Q: What does r2SCAN+SOC give for C28H22Cl4N2Pt in No. 2?
A: The valence-band spin splitting Δv is 0.00 meV, the valence-band spin-splitting coefficient α is 0.00 eV Å, the spin-splitting energy ΔE (CB) is 0.00 meV and the spin-splitting strength α in the conduction band is 0.00 eV Å.

Q: What does r2SCAN+SOC give for SrZnPH in No. 129?
A: The valence-band spin splitting Δv is 0.00 meV, the valence-band spin-splitting coefficient α is 0.00 eV Å, the spin-splitting energy ΔE (CB) is 0.00 meV and the spin-splitting strength α in the conduction band is 0.00 eV Å.

Task: estimate the r2SCAN+SOC result for BaYCuTeS2 in No. 63.
Answer: valence-band spin splitting Δv 0.00 meV, valence-band spin-splitting coefficient α 0.00 eV Å, spin-splitting energy ΔE (CB) 0.00 meV and spin-splitting strength α in the conduction band 0.00 eV Å

Q: What does r2SCAN+SOC give for Pa2OBr8 in No. 71?
A: The valence-band spin splitting Δv is 0.00 meV, the valence-band spin-splitting coefficient α is 0.00 eV Å, the spin-splitting energy ΔE (CB) is 0.00 meV and the spin-splitting strength α in the conduction band is 0.00 eV Å.